We ran r2SCAN meta-GGA on NiVO3 (P-1) and found that its conventional cell volume is 96.70 Å³ and its number of atoms in the cell is 10.